| Formula | Space group | Method | Upper-to-lower edge frequency ratio of the lowest phonon band gap (r2SCAN, 1 if no gap) | r2SCAN ZPE [meV atom⁻¹] | r2SCAN phonon entropy Sph(298 K) [J/(mol K)] | observed |
|---|---|---|---|---|---|---|
| Zn(OH)2 | P2_1, no. 4 | r²SCAN+rVV10, harmonic | 1.39 | 162.2 | 73.5 | Zn(OH)2 (P212121): standard entropy 81.2 J/(mol K) (single crystal, 298 K) |
| Cs4RbBr5 | R-3m | r²SCAN, harmonic | 1 | 11.4 | 567 | - |